Computed values

formula, symmetry, functional, result
hexagonal BaGa₄Pd₆, "P6̄m2, No. 187", r2SCAN, energy above the convex hull 20 meV/atom; cohesive energy 4.15 eV/atom; density of states at the Fermi energy 0.41 per eV per atom; bare linear specific-heat coefficient γ_b 10.8 mJ/(mol K²); mass per unit volume 9.27 g cm⁻³
monoclinic AlBiSe₂, "C2/c, No. 15", r²SCAN+rVV10, energy above the convex hull 65 meV/atom; cohesive energy 3.61 eV/atom; density of states at the Fermi energy 0.11 per eV per atom; bare linear specific-heat coefficient γ_b 1.08 mJ/(mol K²); mass per unit volume 6.58 g cm⁻³; heat of formation with spin-orbit effects included -0.669 eV/atom
tetragonal H₇Hf₂Yb, "I4mm, No. 107", r2SCAN, energy above the convex hull 0.0 meV/atom; cohesive energy 3.70 eV/atom; density of states at the Fermi energy 0.07 per eV per atom; bare linear specific-heat coefficient γ_b 1.6 mJ/(mol K²); mass per unit volume 10.44 g cm⁻³; heat of formation with spin-orbit effects included -0.589 eV/atom
orthorhombic Au₂Pd₆Ti, "Fmmm, No. 69", r2SCAN, energy above the convex hull 11 meV/atom; cohesive energy 4.37 eV/atom; density of states at the Fermi energy 0.43 per eV per atom; bare linear specific-heat coefficient γ_b 9.18 mJ/(mol K²); mass per unit volume 12.93 g cm⁻³; heat of formation with spin-orbit effects included -0.366 eV/atom
orthorhombic As₄La₅Se, "Immm, No. 71", r²SCAN+rVV10, energy above the convex hull 4 meV/atom; cohesive energy 5.57 eV/atom; density of states at the Fermi energy 0.23 per eV per atom; bare linear specific-heat coefficient γ_b 5.5 mJ/(mol K²); mass per unit volume 6.11 g cm⁻³
Co4Ni4Pt, I4/mmm, r2SCAN, energy above the convex hull 19 meV/atom; cohesive energy 4.84 eV/atom; density of states at the Fermi energy 0.79 per eV per atom; bare linear specific-heat coefficient γ_b 16.74 mJ/(mol K²); mass per unit volume 10.97 g cm⁻³; heat of formation with spin-orbit effects included -0.042 eV/atom
tetragonal AgLa₂Pd₄Si₃, "P4̄m2, No. 115", r2SCAN, energy above the convex hull 52 meV/atom; cohesive energy 4.92 eV/atom; density of states at the Fermi energy 0.52 per eV per atom; bare linear specific-heat coefficient γ_b 12.3 mJ/(mol K²); mass per unit volume 7.81 g cm⁻³
tetragonal Al₈Pd₄Y, "I4/mmm, No. 139", r2SCAN, energy above the convex hull 38 meV/atom; cohesive energy 4.54 eV/atom; density of states at the Fermi energy 0.25 per eV per atom; bare linear specific-heat coefficient γ_b 7.5 mJ/(mol K²); mass per unit volume 5.82 g cm⁻³